DFT-HSE06 gives CaTa2O6 (Pnma) a cell volume (Z = 4) of 447.8 Å³ and a volume per atom of 12.44 Å³.
DFT-r2SCAN predicts that tetragonal UPt3 (I4/mmm, No. 139) has a cell volume of 143.4 Å³ and a number of atoms in the cell of 8.
DFT-r2SCAN gives WFe2B (Cmcm) a cell volume of 170.2 Å³ and a number of formula units Z of 4.
HSE06+D3 gives monoclinic ZnC4O4N6H10Cl2 (P21/c, No. 14) a cell volume (54 atoms) of 550.3 Å³.
DFT-r2SCAN gives triclinic Zr3MoN5 (P-1, No. 2) a cell volume of 419.8 Å³, a number of atoms in the cell of 36 and a volume per atom of 11.66 Å³.
DFT-r2SCAN gives monoclinic HgScOSe (C2/m, No. 12) a cell volume (16 atoms) of 309.1 Å³.
DFT-PBEsol gives Au3Cu4In2 (C2/m) a cell volume of 276.0 Å³ and a number of formula units Z of 2.
DFT-HSE06 gives Nb2CSi (Imm2) a cell volume of 104.0 Å³ and a number of atoms in the cell of 8.